Computed values

PrAsSe (space group P4/nmm) by r2SCAN -> density of states at the Fermi level 0.14 per eV per atom
RhCo2Nb (space group P4/mmm) by r2SCAN -> density of states at the Fermi level 0.65 per eV per atom
Ga8Zn2Cu3 (space group P2/m) by r2SCAN -> density of states at the Fermi level 0.28 per eV per atom
YAg3 (space group I4/mmm) by r2SCAN -> density of states at the Fermi level 0.51 per eV per atom
Ga3RhMg3 (space group C2/m) by r2SCAN -> density of states at the Fermi level 0.34 per eV per atom
Al6CuMn5 (space group Cmmm) by r2SCAN -> density of states at the Fermi level 0.38 per eV per atom
Hg2SeS (space group P-4m2) by r2SCAN+rVV10 -> density of states at the Fermi level 0.006 per eV per atom
Ir6Rh2Fe3 (space group P-1) by r2SCAN -> density of states at the Fermi level 0.78 per eV per atom
Al3ZnZr3Ge2 (space group P-62m) by r2SCAN -> density of states at the Fermi level 0.56 per eV per atom
CaNi2Cu4 (space group I4/mmm) by r2SCAN -> density of states at the Fermi level 0.51 per eV per atom
Y3RhAu (space group P-1) by r2SCAN -> density of states at the Fermi level 0.70 per eV per atom
La4YSe5 (space group I4/m) by r2SCAN+rVV10 -> density of states at the Fermi level 0.59 per eV per atom
Ga2ZnCu5 (space group I4/mmm) by r2SCAN -> density of states at the Fermi level 0.26 per eV per atom
Ni3CoSi4 (space group P2_1/m) by r2SCAN -> density of states at the Fermi level 0.26 per eV per atom
Tc2KCl11 (space group P-1) by r2SCAN+rVV10 -> density of states at the Fermi level 0.50 per eV per atom
Ca2MgNi3As4 (space group P-4m2) by r2SCAN -> density of states at the Fermi level 0.35 per eV per atom
CuRh2Sr2 (space group Immm) by r2SCAN -> density of states at the Fermi level 0.43 per eV per atom
Sc4RuCu2 (space group R-3m) by r2SCAN -> density of states at the Fermi level 0.71 per eV per atom
Sn2MoTi3 (space group Cmmm) by r2SCAN -> density of states at the Fermi level 0.55 per eV per atom
Al2W (space group Cmcm) by r2SCAN -> density of states at the Fermi level 0.25 per eV per atom
Y4SbS2 (space group Cmcm) by r2SCAN -> density of states at the Fermi level 0.32 per eV per atom
MnCoS4 (space group P2_1/c) by r2SCAN -> density of states at the Fermi level 0.24 per eV per atom
Ni2PdTe3 (space group P21/m) by r2SCAN+rVV10 -> density of states at the Fermi level 0.64 per eV per atom
Ga2Ni9Sb (space group P4/mmm) by r2SCAN -> density of states at the Fermi level 0.46 per eV per atom